DFT results

Calculations on Si₁₁Sn in Pmm2 with DFT (r2SCAN) yield a vt (polycrystal) of 4.766 km/s and a Debye temperature (elastic) of 567.5 K.
Calculations on YZrTiNi9 in R3m with SevenNet-l3i5 (machine-learned potential) yield a vt (polycrystal) of 2.744 km/s and a Debye temperature (elastic) of 387.1 K.
With DFT (PBEsol), we obtain for I₄MgNa₂ in Cmmm a vt (polycrystal) of 1.422 km/s and a Debye temperature (elastic) of 142.7 K.
With DFT (PBEsol), we obtain for CGe₃Hf₄ in Pm-3m a vt (polycrystal) of 2.538 km/s and a Debye temperature (elastic) of 323.9 K.